CuAuWTe4 (#40)
functional: r2SCAN+rVV10
lattice thermal conductivity along the a axis at 300 K from the Boltzmann transport equation with r2SCAN: 2.55 W/m·K
κph(300 K) parallel to b from the Peierls–Boltzmann equation at the r²SCAN level: 2.35 W/m·K
c-axis lattice thermal conductivity at 300 K from the Boltzmann transport equation with r2SCAN: 1.02 W/m·K
MFP below which phonons contribute 50% of κ_lat at 300 K (r²SCAN, BTE): 61.3 nm
isotropic average of the lattice thermal conductivity tensor at 300 K without isotopic disorder (phonon Boltzmann equation, r2SCAN meta-GGA): 1.99 W/m·K
Γ_4ph/Γ_total of heat-carrying phonons at 300 K (r2SCAN, BTE): 12.0 %

YIr4Ge6 (I-42m)
functional: PBEsol
theoretical band gap: 0.00 eV

SrCuSn2Se4 (Cmcm)
functional: r2SCAN+rVV10
Sr 4d PDOS at EF (states/eV/Sr atom): 0.12
Cu 3d PDOS at EF (states/eV/Cu atom): 0.17
Sn 5s PDOS at EF (states/eV/Sn atom): 0.29
Sn 5p PDOS at EF (states/eV/Sn atom): 0.086
Se 4p PDOS at EF (states/eV/Se atom): 0.29

La3Pd4Cu4 (#71)
functional: HSE06
theoretical band gap: 0.00 eV

YAgSe2 (#19)
functional: HSE06
theoretical minimum direct energy gap: 2.096 eV

W3MoS8 (P-6m2), (0001) surface, ending in S over Mo, from the bulk band edges
functional: HSE06
surface ionization potential: 5.53 eV

Cs2AuBr5 (#107)
functional: r2SCAN+rVV10 shifted to the HSE06 gap
theoretical offset of the absorption onset above the band gap: 0.24 eV
absorption threshold for vertical transitions at α = 10 μm⁻¹: 1.76 eV
direct-transition absorption coefficient α(589 nm): 42 per μm
ideal solar cell efficiency for a 0.5 μm thick absorber with direct absorption only: 23.1 %

CeCo2Si2 (#139)
functional: r2SCAN
unscreened free-electron (Drude) plasma energy: 3.46 eV
smallest principal Drude plasma energy ħω_p: 3.31 eV
lowest-energy plasmon: 16.25 eV
negative of the ratio of the real to the imaginary part of the permittivity at 633 nm: 0.06
αs (opaque sample): 47 %
luminous transmittance of a 10 nm thick film: 33 %

Au2Sb3Xe2F19 (#2), (0 1 0) slab, terminated by a half layer of F, with Xe beneath
functional: r2SCAN+rVV10
offset of occupied surface levels above the VB edge: 0.39 eV
unoccupied surface-state position below the conduction band edge: 0.40 eV
scalar surface stress ½ Tr f (positive if tensile): 0.3 N/m

HgCd4STe4 (R3m), +0.8% biaxial strain in the (0001) plane
functional: MACE-MPA-0 (machine-learned potential)
softest optical mode frequency at q = 0 (negative if unstable): 18.71 cm-1

Pd3Pt4 (#71), (0 1 7) slab
functional: r2SCAN
adsorption energy of the undissociated H2S molecule with the r²SCAN meta-GGA: -0.92 eV

WCrAl2 (#99)
functional: r2SCAN
W 5d PDOS at EF (states/eV/W atom): 0.44
Cr 3d PDOS at EF (states/eV/Cr atom): 0.78
Al 3p PDOS at EF (states/eV/Al atom): 0.12